r2SCAN+rVV10 gives 6R-tantalum diselenide a magnetic moment of 0.4 μB per formula unit.
r2SCAN+rVV10 gives trigonal SbTe<sub>2</sub> (P-3m1, No. 164) a total moment μ<sub>tot</sub> of 0.00 μB per formula unit.
r2SCAN+rVV10 predicts that tetragonal Rb<sub>9</sub>Mn<sub>2</sub>Sb<sub>2</sub>Cl<sub>7</sub> (I4/mmm, No. 139) has a total moment μ<sub>tot</sub> of 0.00 μB per formula unit.
hybrid DFT (HSE06) gives trigonal PbBi<sub>2</sub>MgTi<sub>2</sub>O<sub>9</sub> (P3c1, No. 158) a total magnetic moment of 0.00 μB/formula unit.